First-principles data

| formula | symmetry | functional | theoretical smallest direct band-gap energy E_g,dir [eV] |
|---|---|---|---|
| SrMoO3(HAsO4)·H2O | C2/c | r2SCAN meta-GGA | 3.70 |